Computed values

formula; symmetry; theory; result; lab value
Lu2CoGe2; C2/m; DFT (r2SCAN); "ΔE_hull 12 meV atom⁻¹; cohesion energy 4.96 eV atom⁻¹; electronic density of states at the Fermi level N(EF) 0.47 per eV per atom; band value of the electronic specific heat coefficient 5.60 mJ/(mol K²); D_calc 10.03 g/cm³"; -
Ba2PdGe2 (barium palladium germanide); C2/m; DFT (r2SCAN); "ΔE_hull 81 meV atom⁻¹; cohesion energy 3.89 eV atom⁻¹; electronic density of states at the Fermi level N(EF) 0.42 per eV per atom; band value of the electronic specific heat coefficient 4.95 mJ/(mol K²); D_calc 6.01 g/cm³"; -
RuSbTe; Pmn21; DFT (r2SCAN); "ΔE_hull 94 meV atom⁻¹; cohesion energy 3.99 eV atom⁻¹; electronic density of states at the Fermi level N(EF) 0.47 per eV per atom; band value of the electronic specific heat coefficient 3.33 mJ/(mol K²); D_calc 8.58 g/cm³; DFT+SOC formation energy -0.279 eV atom⁻¹"; RuSbTe (arsenopyrite type, P21/c): density 8.87 g/cm³ (298 K, X-ray density)
Ti3ZnC2; P63/mmc; DFT (r2SCAN); "ΔE_hull 31 meV atom⁻¹; cohesion energy 5.90 eV atom⁻¹; electronic density of states at the Fermi level N(EF) 0.33 per eV per atom; band value of the electronic specific heat coefficient 4.62 mJ/(mol K²); D_calc 5.14 g/cm³"; -
CCr6N2; P-31m; DFT (r2SCAN); "ΔE_hull 93 meV atom⁻¹; cohesion energy 4.53 eV atom⁻¹; electronic density of states at the Fermi level N(EF) 0.37 per eV per atom; band value of the electronic specific heat coefficient 7.92 mJ/(mol K²); D_calc 6.27 g/cm³"; -
Sc3IrC4 (scandium iridium carbide); Immm; DFT (r2SCAN); "ΔE_hull 0.0 meV atom⁻¹; cohesion energy 6.83 eV atom⁻¹; electronic density of states at the Fermi level N(EF) 0.28 per eV per atom; band value of the electronic specific heat coefficient 5.36 mJ/(mol K²); D_calc 6.69 g/cm³; DFT+SOC formation energy -0.622 eV atom⁻¹"; -
Ba3Ni7B2; R-3m; DFT (r2SCAN); "ΔE_hull 144 meV atom⁻¹; cohesion energy 4.29 eV atom⁻¹; electronic density of states at the Fermi level N(EF) 0.39 per eV per atom; band value of the electronic specific heat coefficient 11.2 mJ/(mol K²); D_calc 7.48 g/cm³"; -
intermetallic Ti6RhCu; I4/mmm; DFT (r2SCAN); "ΔE_hull 47 meV atom⁻¹; cohesion energy 4.93 eV atom⁻¹; electronic density of states at the Fermi level N(EF) 0.98 per eV per atom; band value of the electronic specific heat coefficient 18.56 mJ/(mol K²); D_calc 6.00 g/cm³"; -
intermetallic FeNiIr2; I4/mmm; DFT (r2SCAN); "ΔE_hull 32 meV atom⁻¹; cohesion energy 5.98 eV atom⁻¹; electronic density of states at the Fermi level N(EF) 0.57 per eV per atom; band value of the electronic specific heat coefficient 5.36 mJ/(mol K²); D_calc 16.11 g/cm³; DFT+SOC formation energy -0.093 eV atom⁻¹"; -
intermetallic CaIr2Ga3; Cmcm; DFT (r2SCAN); "ΔE_hull 11 meV atom⁻¹; cohesion energy 4.77 eV atom⁻¹; electronic density of states at the Fermi level N(EF) 0.42 per eV per atom; band value of the electronic specific heat coefficient 5.94 mJ/(mol K²); D_calc 9.81 g/cm³; DFT+SOC formation energy -0.611 eV atom⁻¹"; -
RbPuIrO6 (rubidium plutonium iridium oxide); C2/m; r²SCAN+U; "ΔE_hull 78 meV atom⁻¹; electronic density of states at the Fermi level N(EF) 0.12 per eV per atom; band value of the electronic specific heat coefficient 2.52 mJ/(mol K²); D_calc 6.83 g/cm³; total DOS at the Fermi energy calculated with SOC 0.12 per eV per atom"; -
Sc3AuC (scandium gold carbide); P-6; DFT (r2SCAN); "ΔE_hull 79 meV atom⁻¹; cohesion energy 5.31 eV atom⁻¹; electronic density of states at the Fermi level N(EF) 0.90 per eV per atom; band value of the electronic specific heat coefficient 10.65 mJ/(mol K²); D_calc 6.56 g/cm³; DFT+SOC formation energy -0.710 eV atom⁻¹"; -
Sc2PdPt; Fm-3m; DFT (r2SCAN); "ΔE_hull 0.0 meV atom⁻¹; cohesion energy 5.59 eV atom⁻¹; electronic density of states at the Fermi level N(EF) 0.56 per eV per atom; band value of the electronic specific heat coefficient 5.32 mJ/(mol K²); D_calc 9.16 g/cm³; DFT+SOC formation energy -1.124 eV atom⁻¹"; -
intermetallic Sc6Zn2Al; Immm; DFT (r2SCAN); "ΔE_hull 58 meV atom⁻¹; cohesion energy 3.68 eV atom⁻¹; electronic density of states at the Fermi level N(EF) 0.89 per eV per atom; band value of the electronic specific heat coefficient 18.81 mJ/(mol K²); D_calc 3.69 g/cm³"; -
B2 LuPd; -; DFT (r2SCAN); "ΔE_hull 7 meV atom⁻¹; cohesion energy 5.16 eV atom⁻¹; electronic density of states at the Fermi level N(EF) 0.52 per eV per atom; band value of the electronic specific heat coefficient 2.44 mJ/(mol K²); D_calc 11.72 g/cm³"; -
TiNbSi2Sb2; P4mm; DFT (r2SCAN); "ΔE_hull 24 meV atom⁻¹; cohesion energy 4.73 eV atom⁻¹; electronic density of states at the Fermi level N(EF) 0.31 per eV per atom; band value of the electronic specific heat coefficient 4.32 mJ/(mol K²); D_calc 6.74 g/cm³; DFT+SOC formation energy -0.476 eV atom⁻¹"; -